r2SCAN+D3(BJ)-ATM run on rhombohedral TiAsPS₆ in #146 finished: cell volume V (hexagonal axes, Z = 3) = 618.9 Å³
DFT (r2SCAN) run on cubic W₄Ni₂C in #227 finished: cell volume V = 1422 Å³, number of formula units Z = 16
DFT (r2SCAN) run on La2RhAuGa in P21/m finished: cell volume V = 240.8 Å³, number of atoms in the cell = 10
MACE-MPA-0 (machine-learned potential) run on BaCaGe2O6 in Fm-3m finished: cell volume V = 472.2 Å³, number of atoms in the cell = 40
SevenNet-l3i5 (machine-learned potential) run on LaZrNO2 in Pmma finished: cell volume V = 148.1 Å³, number of formula units Z = 2
PBEsol+U run on cubic BaCaScTiO₆ in #216 finished: cell volume V = 519.2 Å³, number of atoms in the cell = 40
r2SCAN+rVV10 run on monoclinic SrMo₂N₃ in #12 finished: cell volume V (Z = 2) = 150.0 Å³, volume per atom = 12.50 Å³
r2SCAN+D3(BJ)-ATM run on rhombohedral Al4C3 in R-3m finished: cell volume V (hexagonal axes) = 238.7 Å³, number of atoms in the cell = 21, volume per atom = 11.36 Å³
rev-vdW-DF2 run on hexagonal ScB₂N₃ in #187 finished: cell volume V = 127.3 Å³, number of atoms in the cell = 12
DFT (r2SCAN) run on orthorhombic TaV₂C₂ in #71 finished: cell volume V = 113.6 Å³, number of atoms in the cell = 10
DFT (LDA) run on C15 LaRu₂ finished: cell volume V = 429.1 Å³, number of atoms in the cell = 24
EAM (force field) run on tetragonal Ti₂CoCu in #123 finished: cell volume V = 57.71 Å³, number of formula units Z = 1, volume per atom = 14.43 Å³
DFT (r2SCAN) run on Sc4Co2Ag in R-3m finished: cell volume V (hexagonal axes) = 386.2 Å³, number of atoms in the cell = 21
DFT (r2SCAN) run on Mg3ZnGa2 in Cmmm finished: cell volume V = 216.6 Å³, number of atoms in the cell = 12
HISS run on monoclinic SnPbSi₂CGe₃ in #8 finished: cell volume V = 344.0 Å³, number of atoms in the cell = 16, volume per atom = 21.50 Å³
r2SCAN+D3(BJ)-ATM run on orthorhombic Hf₂Nb₃Mo in #65 finished: cell volume V (12 atoms) = 225.1 Å³
DFT (r2SCAN) run on orthorhombic Pt₃Pb₂Se₂ in #63 finished: cell volume V (28 atoms) = 646.0 Å³
PET-OMat-S (machine-learned potential) run on orthorhombic Cs₂RbTaS₂Se₂ in #35 finished: cell volume V (Z = 4) = 1259 Å³, volume per atom = 39.36 Å³
r2SCAN+rVV10 run on monoclinic CuHfTaTe₅ in #12 finished: cell volume V (32 atoms) = 920.6 Å³, volume per atom = 28.77 Å³
r2SCAN+U run on monoclinic Rb₂TlFeF₆ in #14 finished: cell volume V = 369.8 Å³, number of formula units Z = 2
DFT (r2SCAN) run on hexagonal NbN in #189 finished: cell volume V (6 atoms) = 68.76 Å³, volume per atom = 11.46 Å³
DFT (r2SCAN) run on CsAgBr2 in P4/nmm finished: cell volume V (Z = 2) = 288.2 Å³
SevenNet-l3i5 (machine-learned potential) run on MgBeO2 in P3m1 finished: cell volume V = 38.55 Å³, number of atoms in the cell = 4, volume per atom = 9.637 Å³
PET-OMat-S+D3(BJ) (machine-learned potential) run on rhombohedral Bi₂Te₂Se in #166 finished: cell volume V (hexagonal axes) = 474.2 Å³, number of formula units Z = 3
r2SCAN-L run on cubic ScAu₄Sn in #216 finished: cell volume V (Z = 4) = 488.7 Å³, volume per atom = 20.36 Å³
DFT (r2SCAN) run on orthorhombic Li₂Ga in #63 finished: cell volume V = 183.0 Å³, number of formula units Z = 4
DFT (r2SCAN) run on orthorhombic Y₄CSe₂ in #65 finished: cell volume V = 349.3 Å³, number of atoms in the cell = 14, volume per atom = 24.95 Å³
DFT (LDA) run on cubic MnS in #225 (remark: not the ground state) finished: cell volume V = 116.5 Å³, number of atoms in the cell = 8
DFT (r2SCAN) run on monoclinic Ag₂₃Hg(AsO₄)₇(SO₄) in #5 finished: cell volume V = 1875 Å³, number of formula units Z = 2
DFT (r2SCAN) run on cubic W₂₄Mo₇Ge in #225 finished: cell volume V (Z = 4) = 2022 Å³
DFT-PBEsol run on TiS in P63mc finished: cell volume V = 72.66 Å³, number of formula units Z = 2
DFT (r2SCAN) run on hexagonal NaLi₂Ru₆O₁₂ in #174 finished: cell volume V = 211.1 Å³, number of atoms in the cell = 21, volume per atom = 10.05 Å³